DFT results

cubic spinel zinc indate was studied in r2SCANh, where its magnetic moment equals 0.00 μB per formula unit.
Within r2SCAN, LiBi [P-6m2] is found to have a net moment per formula unit of 0.00 μB.
Li2ScAg11B4 [P-3m1] was studied in r2SCAN, where its total magnetic moment equals 0.00 μB per formula unit.
Cd3AsSeCl [Cm] was studied in r2SCAN, where its total magnetic moment per formula unit equals 0.00 μB.
Within r2SCAN, Rb2BaNb2O7 [C2/m] is found to have a total magnetic moment per formula unit of 0.00 μB.
MgMnSe2 [I41/amd] was studied in PBE, where its magnetic moment per formula unit equals 0.00 μB.
Cs2Nb2O5S [P-1] was studied in r2SCAN+rVV10, where its magnetic moment equals 0.00 μB/formula unit.
Within r2SCAN+U, Sr2CeTi2O7 [I4/mmm] is found to have a net magnetic moment of 0.00 μB per formula unit.
RhCo2Ni [Pmm2] was studied in PBEsol+SOC (remark: another spin order may be lower), where its total magnetic moment equals 4.73 μB per formula unit.
FeCoSn [P63/mmc] was studied in r2SCAN, where its magnetic moment equals 3.79 μB/formula unit.
Within r2SCAN, NbMnCo2 [Fm-3m] is found to have a total magnetic moment of 6.0 μB/formula unit.
Within r2SCAN+rVV10, Sb3AsTe6 [P21/m] is found to have a total spin moment of 0.00 μB/formula unit.
Within r2SCAN+rVV10, wurtzite MgSe [P63mc] is found to have a total spin moment per formula unit of 0.00 μB.
Within SCAN, MgNiCo4O8 [F-43m] (remark: another spin order may be lower) is found to have a net magnetic moment of 2.00 μB per formula unit.
Mn3Fe3Ga2 [Pmmm] was studied in r2SCAN, where its total spin moment per formula unit equals 0.00 μB.
Within r2SCAN, Hf24MnSi15 [Imm2] is found to have a magnetic moment of 2.99 μB per formula unit.
Within r2SCAN, Ba6PdPt [P312] is found to have a total magnetic moment of 0.00 μB/formula unit.
Within r2SCAN, TiVH4 [I41/amd] is found to have a net magnetic moment of 1.00 μB/formula unit.
Within r2SCAN, EuHfIr2Pt4 [I4/mmm] is found to have a total magnetic moment per formula unit of 0.00 μB.
V2Se3Te [P-6m2] was studied in PBEsol+SOC (remark: other calculations of this phase find no net moment), where its magnetic moment equals 1.77 μB/formula unit.
Within HSE06, FeOsRhGe [F-43m] (remark: another spin order may be lower) is found to have a total spin moment per formula unit of 4.78 μB.
Ce2TiAlO6 [R-3] was studied in HISS (remark: another spin order may be lower), where its magnetic moment equals 3.0 μB per formula unit.
Within PBE, B33 HfPt is found to have a total magnetic moment per formula unit of 0.00 μB.
Within SCAN+rVV10, Ti6Ag5Au3 [Amm2] (remark: another spin order may be lower) is found to have a total magnetic moment of 1.14 μB/formula unit.